Computed values

intermetallic Pd5PtZn4 [P4/mmm]
functional: DFT-r2SCAN
ΔE_hull: 42 meV/atom
cohesive energy (E_coh): 3.70 eV per atom
total density of states (TDOS) at EF: 0.30 per eV per atom
bare Sommerfeld coefficient: 7.0 mJ/(mol K²)
calculated density: 11.61 g/cm³
formation energy per atom including spin-orbit coupling: -0.493 eV per atom

intermetallic Ni2Cu13 [P-1]
functional: DFT-r2SCAN
ΔE_hull: 12 meV/atom
cohesive energy (E_coh): 3.98 eV per atom
total density of states (TDOS) at EF: 0.37 per eV per atom
bare Sommerfeld coefficient: 13.1 mJ/(mol K²)
calculated density: 9.27 g/cm³

magnesium titanium nitride Mg4TiN4 [P-1]
functional: DFT-r2SCAN
vibrational contribution to the entropy at 50 K: 2.7 J/(mol K)
vibrational contribution to the entropy at 100 K: 18.9 J/(mol K)
vibrational contribution to the entropy at 200 K: 76.5 J/(mol K)
vibrational contribution to the entropy at 298 K: 134.1 J/(mol K)
vibrational contribution to the entropy at 600 K: 265.5 J/(mol K)
vibrational contribution to the entropy at 1000 K: 373.5 J/(mol K)

cesium cerium thorium sulfide Cs4CeTh3S8 [R-3m]
functional: r2SCAN+rVV10
ΔE_hull: 43 meV/atom
cohesive energy (E_coh): 5.17 eV per atom
total density of states (TDOS) at EF: 0.69 per eV per atom
bare Sommerfeld coefficient: 25.9 mJ/(mol K²)
calculated density: 5.55 g/cm³